DFT results

cubic As (arsenic) (I-43m, no. 217)
functional: r²SCAN+rVV10
unit cell volume (8 atoms): 252.7 Å³
volume per atom: 31.59 Å³

Mo (Im-3m)
functional: LDA
unit cell volume (2 atoms): 30.19 Å³

tetragonal MnSiY (P4/nmm, no. 129)
functional: r²SCAN
unit cell volume (Z = 2): 115.9 Å³

tetragonal AgFLaSb (P4/nmm, no. 129)
functional: GGA-PBEsol
unit cell volume: 164.0 Å³
number of atoms in the cell: 8

CdHgO2 (Pmmn)
functional: LDA
unit cell volume (8 atoms): 104.9 Å³

RhCu2Al4 (Cmmm)
functional: GGA-PBEsol
unit cell volume (Z = 2): 199.9 Å³
volume per atom: 14.28 Å³

tetragonal BaNiO5Tm2 (P4/mbm, no. 127)
functional: r²SCAN
unit cell volume: 227.0 Å³
number of formula units Z: 2

trigonal CN2O2Y2 (P-3m1, no. 164)
functional: r²SCAN
unit cell volume (Z = 1): 97.39 Å³

orthorhombic AsIn5PSb3 (Imm2, no. 44)
functional: PET-OMAD-S (machine-learned potential)
unit cell volume: 626.1 Å³
number of formula units Z: 2

trigonal Al2C5Zr4 (P-3m1, no. 164)
functional: r²SCAN
unit cell volume: 138.3 Å³
number of atoms in the cell: 11

monoclinic Ge3Ni4Si (Pm, no. 6)
functional: PET-OMat-S (machine-learned potential)
unit cell volume: 106.1 Å³
number of formula units Z: 1
volume per atom: 13.27 Å³

Ni2Si (Pnma)
functional: GGA-PBE
unit cell volume: 132.1 Å³
number of formula units Z: 4
volume per atom: 11.01 Å³